Simulation summary

At the HSE06 level, Na2SrThO4 (space group P2/m) shows a calculated min. direct gap of 5.03 eV, a calculated E$_{g}$^SOC of 4.66 eV and a calculated direct band gap with SOC of 4.91 eV.

According to r2SCAN+rVV10, Y$_{3}$Bi$_{2}$S (yttrium bismuth sulfide) (space group P$\bar{3}$m1, no. 164) has a DOS-weighted average of E − E$_{F}$ over occupied S 3p states of -5.24 eV.

According to r2SCAN, the Ca-La-Ir compound CaLa$_{3}$Ir (space group C2, no. 5) has an average volume per atom of 34.9 Å3/atom.

According to PBEsol, PtTl$_{2}$Br$_{5}$F (space group I4mm, no. 107) has an effective mass of electrons of 0.49 m₀.

According to r2SCAN, the Fe-Ni-Pd compound Fe$_{2}$NiPd (space group P4/mmm, no. 123) has a logarithmic derivative of the magnetic moment with respect to volume of 0.46 and an inverse volume compressibility of 183 GPa.

At the r2SCAN+rVV10 level, C$_{4}$H$_{6}$ClLiO$_{6}$ (space group P$\bar{1}$, no. 2) shows an electron m* at 5° relative to the a axis of 2.4 m₀ and an electron effective mass at 5° from the normal to the ac plane of 14 m₀.

According to r2SCAN, the Y-Zn-Al compound Y$_{5}$Zn$_{2}$Al (space group I4/mcm, no. 140) has a 11 component of the elastic stiffness tensor in Voigt notation of 90.4 GPa, a 12 component of the elastic stiffness tensor in Voigt notation of 35.4 GPa, a 13 component of the elastic stiffness tensor in Voigt notation of 46.0 GPa, a 33 component of the elastic stiffness tensor in Voigt notation of 64.8 GPa, a 44 component of the elastic stiffness tensor in Voigt notation of 26.9 GPa and a 66 component of the elastic stiffness tensor in Voigt notation of 29.5 GPa.

At the PBEsol level, GaCoF$_{6}$ (gallium cobalt fluoride) (space group R$\bar{3}$, no. 148) shows a C13 of 30.51 GPa, a C33 of 118.2 GPa, a C44 of 57.05 GPa, a max. atomic spin moment m$_{s}$ of 3.090 μB, a ν$_{VRH}$ of 0.089 and a polycrystalline longitudinal elastic wave velocity v$_{l}$ of 4.540 km s⁻¹.

At the r2SCAN+rVV10 with HSE06 band edges level, InGaAs$_{2}$(001) (P$\bar{4}$m2) [zincblende (100)] on a barium orthostannate (001) (I4/mmm) substrate shows a valence band offset E$_{v}$(InGaAs$_{2}$) − E$_{v}$(Ba$_{2}$SnO$_{4}$) of 2.94 eV and a conduction band offset E$_{c}$(InGaAs$_{2}$) − E$_{c}$(Ba$_{2}$SnO$_{4}$) of -0.927 eV.

According to r2SCAN+U, Ti$_{3}$Ni$_{3}$Te$_{2}$O$_{16}$ (space group Cm, no. 8) has an electron effective mass m$_{n}$* (density of states) of 6.6 m₀, a 300 K effective density of conduction-band states N$_{C}$ of 4.2e+20 cm^-3, an energy separation to the next conduction band of the same spin of 0.25 eV, an energy separation to the opposite-spin conduction band minimum of 1.64 eV, a hole effective mass m$_{h}$* of 3.8 m₀ and an effective hole mass for density of states calculations of 4.2 m₀.

According to r2SCAN+rVV10, C$_{12}$H$_{16}$O$_{6}$ (space group P$\bar{1}$, no. 2) has a valence-band separation E$_{v1}$ − E$_{v2}$ of 0.01 eV.

According to r2SCAN, GaAlN$_{2}$ (gallium aluminum nitride) (space group P3m1, no. 156) has a Ga c-axis RMS displacement at 298 K of 0.057 Å, a r.m.s. amplitude of thermal vibration of Ga transverse to the c-axis at T = 298 K of 0.056 Å, an Al c-axis RMS displacement at 298 K of 0.058 Å, a r.m.s. amplitude of thermal vibration of Al transverse to the c-axis at T = 298 K of 0.056 Å, a N c-axis RMS displacement at 298 K of 0.060 Å and a r.m.s. amplitude of thermal vibration of N transverse to the c-axis at T = 298 K of 0.060 Å.

According to r2SCAN, the Ti-Mn-Cu compound Ti$_{4}$Mn$_{3}$Cu (space group P4/mmm, no. 123) has a ρλ along the worst axis of 15.8 ×10⁻¹⁶ Ω m² and a spin polarization P of the electric current of -3 %.

At the r2SCAN level, LaPdCuSi2 (space group I-4m2) shows a V$_{zz}$(Si) of 1.81 ×10²¹ V/m² and an asymmetry parameter of the electric field gradient at Si of 0.19.

At the PBEsol level, Mg$_{4}$SSe$_{2}$Te (space group P$\bar{4}$m2, no. 115) (+1.6% uniaxial strain along [110], other dimensions held) shows a strain energy E$_{s}$ of 1.293 meV atom⁻¹ and an applied uniaxial stress (σ > 0 for tension) of 0.964 GPa.

At the rev-vdW-DF2 level, the Nb-W-Mo compound NbW$_{2}$Mo$_{5}$ (space group I4/mmm, no. 139) shows a DOS within ~0.2 eV of E$_{F}$ of 0.532 states/eV per atom.

According to r2SCAN + spin-orbit coupling, electrons in Li3PS4 (space group Pmn21) has a thermopower at 600 K for a doping level of 1e+18 cm⁻³ of -686 μV K⁻¹, a thermopower at 600 K for a doping level of 1e+19 cm⁻³ of -488 μV K⁻¹, a thermopower at 600 K for a doping level of 1e+20 cm⁻³ of -293 μV K⁻¹ and a thermopower at 600 K for a doping level of 1e+21 cm⁻³ of -111 μV K⁻¹.

According to r2SCAN, the Ca-La-Zn compound CaLa$_{2}$Zn (space group P4/mmm, no. 123) has a lowest optical-branch frequency at the BZ center (negative for an imaginary mode) of 67.97 cm⁻¹.

At the r2SCAN and r2SCAN+rVV10 level, Cu$_{2}$WSe$_{4}$ (copper tungsten selenide) (space group I$\bar{4}$2m, no. 121) shows a high-frequency dielectric constant of 7.29, an ionic part of the relative permittivity of 0.33, an optical refractive index of 2.70, a birefringence Δn of 0.373, a sub-bandgap reflectance of 0.211 and an electronic polarizability of 26.6 Å³ per formula unit.

According to r2SCAN+rVV10, the (111) surface of CrVO2(OH)2 (space group Pmn21) (remark: may be polar) has a surface energy per unit area of 1.49 J m-2.

At the r2SCAN+U+rVV10 level, Y$_{2}$BiNiO$_{6}$ (yttrium bismuth nickel oxide) (space group P1, no. 1) (remark: the magnetic order is undecided) shows a magnetic moment of 0.07 Bohr magnetons per atom.

At the r2SCAN level, Co$_{3}$CrSe$_{4}$ (cobalt chromium selenide) (space group P$\bar{4}$3m, no. 215) shows a band gap pressure coefficient of -38.3 meV/GPa, a calculated band-gap deformation potential dE_g/d ln V of 1.35 eV, a calculated derivative of the smallest direct gap with respect to ln V of 1.28 eV, a logarithmic derivative of the magnetic moment with respect to volume of 0.66 and an inverse volume compressibility of 35.4 GPa.

According to r2SCAN, Ti5Sn2H8 (space group P4/mmm) has a ρ of 5.34 g/cm3, an E$_{coh}$ of 3.70 eV atom⁻¹ and a total density of states (TDOS) at E$_{F}$ of 0.43 per eV per atom.

At the r2SCAN level, KGa$_{2}$VO$_{6}$ (potassium gallium vanadium oxide) (space group C2/c, no. 15) shows an average volume per atom of 14.4 Å3/atom.